First-principles data

According to DFT (PBEsol), tetragonal Ti2RhSi2 (P4/mbm, tetragonal) has a unit-cell volume of 143.1 Å³ and a number of formula units Z of 2.
According to r²SCAN+SOC, Ba4N2FBr (R-3m) has a cell volume V (hexagonal axes, 24 atoms) of 624.2 Å³ and a volume per atom of 26.01 Å³.
At the r2SCAN meta-GGA level, tetragonal Rb2GeBr4 (P42/m, tetragonal) shows a cell volume V (28 atoms) of 1162 Å³.
According to PET-OMat-S (machine-learned potential), orthorhombic Cu2SiSe3 (Imm2, orthorhombic) has a unit cell volume of 256.1 Å³, a number of atoms in the cell of 12 and a volume per atom of 21.34 Å³.